| Compound | Symmetry | Case | Method | Remark | Result | measured |
|---|---|---|---|---|---|---|
| SrCu$_{2}$Ge$_{2}$ | I4/mmm | - | r2SCAN | - | density of states N(E) averaged over approximately E$_{F}$ ± 0.2 eV 0.307 states/eV per atom | - |
| L12 scandium trialuminide | Pm$\bar{3}$m | under an applied pressure of 15 GPa | LAK | - | volume 15.2 A^3/atom | - |
| TiFe$_{3}$N | P4/mmm | - | PBE | - | total magnetic moment per atom 1.38 μB/atom | - |
| LaSbO$_{3}$ | I4mm | - | r2SCAN with independent particles and G0W0's gap | - | ε$_{∞}$ (IPA) 4.44 | - |
| hexagonal tungsten carbide | - | under an applied pressure of 7.5 GPa | RPBE | - | ρ$_{0}$ × λ (∥ c) 29.30 10⁻¹⁶ Ω m² | - |
| Li$_{2}$Tl$_{2}$In | I4/mmm | - | r2SCAN | - | volume 22.2 A^3/atom | - |
| YbGa$_{2}$ | P6$_{3}$/mmc | - | r2SCAN | - | total magnetic moment per atom 0.00 μB/atom | - |
| YGaN$_{2}$ | P3m1 | - | PBEsol | doubtful | direction-averaged optical dielectric constant 7.417; polarization-averaged long-wavelength refractive index 2.723 | - |
| CaZnF4 | I41/a | - | r2SCAN, with polar phonons by Feynman's polaron | - | effective mass of the large electron polaron 2.471 mₑ | - |
| orthorhombic potassium sulfate | - | - | r2SCAN, of the electrons alone, at long wavelengths | - | refraction index 1.510; n$_{max}$ − n$_{min}$ 0.006 | refractive index = 1.4947 (arcanite, at 589 nm), size of the birefringence = 0.004 |
| RbO$_{3}$Br | R3m | - | PBEsol | - | calculated energy gap 3.70 eV | - |
| NdAg2Si2(112) | I4/mmm, no. 139 | - | r2SCAN | - | surface energy γ 1.18 J/m2 | - |
| Li6LaYAs4 | P2/m | - | AM05 | doubtful: it includes the strain energy of another functional's geometry | enthalpy of formation -1.02 eV/atom | - |
| ZrTiSe$_{3}$Te | Pm | aluminum replacing titanium, 1 of 4 replaced | rev-vdW-DF2 | - | density of states N(E) averaged over approximately E$_{F}$ ± 0.4 eV 0.302 states/eV per atom | - |
| ThCo2Si2 | I4/mmm | - | r2SCAN+rVV10 | - | enthalpy of formation -0.75 eV/atom | - |
| BaCuGa$_{3}$ | I4mm | - | r2SCAN, from the optical spectrum | - | intraband plasma energy ħω_p 5.55 eV | - |
| Y$_{3}$CI$_{4}$ | C2/m | - | r2SCAN+rVV10 | - | calculated density 5.35 g/cm^3; decomposition energy (negative if stable) 28 meV atom⁻¹; cohesive energy per atom 4.64 eV/atom; DOS(E$_{F}$) 0.31 per eV per atom | - |
| Ta$_{2}$MoN$_{3}$ | P$\bar{6}$m2 | - | PET-OMAD-S (machine-learned potential) | - | bulk modulus K 326 GPa | - |
| europium(II) fluoride (EuF$_{2}$) | P6$_{3}$/mmc | - | r2SCAN | - | total magnetic moment per atom 2.33 μB/atom | - |
| Ti2CuAl5 | P4/mmm | - | r2SCAN | - | highest zone-centre vibrational wavenumber excluding the longitudinal-optical (LO) shift 376 cm-1; min. optical phonon freq. 143 cm-1; rms vibrational wavenumber 265 cm-1 | - |
| RuCu$_{2}$Al | P$\bar{3}$m1 | - | PET-MAD-S 1.6 (machine-learned potential) | - | second-order elastic constant C$_{44}$ 60.01 GPa; Hill-averaged Poisson ratio 0.324; longitudinal wave velocity of the polycrystalline aggregate 5.395 km/s; transverse wave speed c$_{T}$ in a polycrystalline solid 2.753 km/s; Θ$_{D}$ (elastic) 391.7 K | - |
| MgZnO$_{2}$ | P3m1 | - | r2SCAN | - | volume 10.7 A^3/atom | - |
| Th$_{2}$Ir$_{2}$C | P$\bar{3}$m1 | - | r2SCAN | - | calculated density 13.60 g/cm^3; decomposition energy (negative if stable) 641 meV atom⁻¹; cohesive energy per atom 6.98 eV/atom; DOS(E$_{F}$) 0.59 per eV per atom | - |
| B3 beryllium selenide | - | - | GLLB-SC | - | electron effective mass m* 0.35 mₑ | - |
| Li$_{9}$Cu$_{5}$Si$_{5}$ | I$\bar{4}$ | wavelength: 532, thickness: 10 | PBEsol | - | smallest principal plasma frequency ħω_p 6.13 eV; principal plasma energy ratio ħω_p,mid/ħω_p,max 1; optical transmission window width above the lowest-energy plasmon 0.20 eV; reflectance R at λ = 532 nm 67 %; LSPR quality factor −ε′/ε″ (λ = 532 nm) 2.11; L* 87 | - |
| K$_{3}$Ni$_{2}$O$_{4}$(O$_{2}$) | P1 | - | r2SCAN | - | calculated density 2.75 g/cm^3; cohesive energy per atom 3.81 eV/atom | - |
| CsAu(IO$_{3}$)$_{4}$ | C2 | - | at 0 K, r2SCAN | - | largest linear electro-optic coefficient at constant strain 8.85 pm/V; maximum clamped electro-optic figure of merit n³r/ε (ε along the field) 8.14 pm/V; largest product of refractive index cubed and clamped Pockels coefficient 63.2 pm/V | - |
| Cs$_{3}$Mo$_{2}$F$_{9}$ | R3m | - | r2SCAN+U | - | calculated density 4.51 g/cm^3 | - |
| YCl | R-3m | sheet, 2 layers | r2SCAN+D3(BJ) | - | cleaving energy 0.23 J/m2 | - |
| PtNiAl$_{4}$ | I422 | - | MACE-MPA-0 (machine-learned potential) | - | lowest optical-branch frequency at the BZ center (negative for an imaginary mode) 132.0 cm-1 | - |
| BaSiO3 | R-3m | - | DD-r2SCANH with spin-orbit coupling | - | smallest vertical gap relative to the band gap E$_{g}$, both from DD-r2SCANH 0.27 eV | - |
| KAgAu$_{2}$S$_{2}$ | P$\bar{3}$m1 | - | HSE06 | - | calculated minimum direct band gap 2.19 eV | - |